Janus SnSSe (space group P3m1) by rVV10 -> volume of the unit cell 75.86 Å³, number of atoms in the cell 3
NiB4 (space group R-3m) by MACE-MPA-0 (machine-learned potential) -> volume of the unit cell (hexagonal axes) 110.3 Å³, number of formula units Z 3, volume per atom 7.355 Å³
Ca$_4$Bi$_4$O$_8$ICl$_3$ (space group Cm, monoclinic) by DFT (PBEsol) -> volume of the unit cell (40 atoms) 770.7 Å³
Cs2SrCaBi2 (space group P21/m) by DFT (r2SCAN) -> volume of the unit cell 530.3 Å³, number of formula units Z 2
skutterudite IrSb$_3$ by DFT-LDA -> volume of the unit cell (Z = 8) 783.7 Å³
Zr6RuPt (space group I4/mmm) by DFT (r2SCAN) -> volume of the unit cell 327.0 Å³, number of atoms in the cell 16, volume per atom 20.44 Å³
Ti$_8$O$_{13}$ (space group R-3, rhombohedral) by hybrid DFT (HSE06) -> volume of the unit cell (hexagonal axes, 63 atoms) 749.1 Å³, volume per atom 11.89 Å³
MgRuNiAl (space group F-43m) by DFT (PBEsol) -> volume of the unit cell (Z = 4) 209.7 Å³
TiV$_5$W$_2$ (space group I4/mmm, tetragonal) by PET-MAD-S 1.6 (machine-learned potential) -> volume of the unit cell (16 atoms) 232.2 Å³, volume per atom 14.51 Å³
CaCd$_2$TeO$_6$ (space group P2$_1$/c, monoclinic) by DFT (r2SCAN) -> volume of the unit cell 254.6 Å³, number of formula units Z 2
MgSc6In7Te14 (space group R-3) by r2SCAN+rVV10 -> volume of the unit cell (hexagonal axes, Z = 3) 2505 Å³, volume per atom 29.82 Å³
CsBH$_4$ (space group F-43m, cubic) by r2SCAN+D3(BJ) -> volume of the unit cell 381.2 Å³, number of atoms in the cell 24, volume per atom 15.88 Å³
VSn$_2$O$_6$ (space group P4$_2$/mnm, tetragonal) by DFT (r2SCAN) (remark: not the ground state) -> volume of the unit cell (Z = 2) 204.4 Å³
antiperovskite Sc$_3$InN by revTPSS -> volume of the unit cell 87.50 Å³, number of formula units Z 1
Mg$_5$Co$_9$As$_7$ (space group P-6, hexagonal) by DFT (PBEsol) -> volume of the unit cell 286.2 Å³, number of formula units Z 1
GaAlSb$_2$ (space group R3m, rhombohedral) by DFT (r2SCAN) -> volume of the unit cell (hexagonal axes) 350.9 Å³, number of atoms in the cell 12, volume per atom 29.24 Å³
AgInGeS4 (space group I-4) by r2SCAN+rVV10 -> volume of the unit cell 319.9 Å³, number of formula units Z 2, volume per atom 22.85 Å³
RuAl$_3$Co$_2$ (space group P3m1, trigonal) by DFT (r2SCAN) -> volume of the unit cell (Z = 1) 81.55 Å³
HfNiGe (space group Pnma, orthorhombic) by DFT (r2SCAN) -> volume of the unit cell 180.9 Å³, number of atoms in the cell 12
YScO$_4$ (space group Cm, monoclinic) by DFT (PBEsol) -> volume of the unit cell 138.6 Å³, number of atoms in the cell 12
Hf$_3$TiC$_4$ (space group Pm-3m, cubic) by PET-OMAD-S (machine-learned potential) -> volume of the unit cell 93.95 Å³, number of formula units Z 1
Rb2Sn2O3 (space group R-3m) by DFT (PBEsol) -> volume of the unit cell (hexagonal axes, Z = 3) 481.3 Å³
Nb$_3$Cr (space group P4/mmm, tetragonal) by SevenNet-l3i5 (machine-learned potential) -> volume of the unit cell (4 atoms) 67.46 Å³
Pd5GaP (space group P4/mmm) by rev-vdW-DF2 -> volume of the unit cell 105.3 Å³, number of formula units Z 1
Nb$_5$WSi$_4$ (space group P4/mmm, tetragonal) by PET-OMat-S (machine-learned potential) -> volume of the unit cell (Z = 1) 161.1 Å³
LaCr$_4$Fe$_5$Ge$_4$ (space group I4/mcm, tetragonal) by DFT (PBE) -> volume of the unit cell (56 atoms) 791.8 Å³, volume per atom 14.14 Å³
AlBAs$_2$ (space group R3m, rhombohedral) by DFT (PBEsol) -> volume of the unit cell (hexagonal axes, Z = 3) 218.0 Å³, volume per atom 18.17 Å³
MoReS4 (space group P-6m2) by PBE+D3(BJ) -> volume of the unit cell 101.6 Å³, number of atoms in the cell 6
Hg$_2$Zn$_4$SeTe$_5$ (space group P3m1, trigonal) by DFT (PBEsol) -> volume of the unit cell (Z = 1) 348.1 Å³, volume per atom 29.01 Å³
LiAsSe$_2$ (space group R3m, rhombohedral) by DFT-LDA -> volume of the unit cell (hexagonal axes, 12 atoms) 240.6 Å³
AgInI$_4$ (space group C2, monoclinic) by DFT (PBE) -> volume of the unit cell 2351 Å³, number of atoms in the cell 36, volume per atom 65.31 Å³
BaTaH7 (space group P21) by DFT (r2SCAN) -> volume of the unit cell 193.0 Å³, number of formula units Z 2, volume per atom 10.72 Å³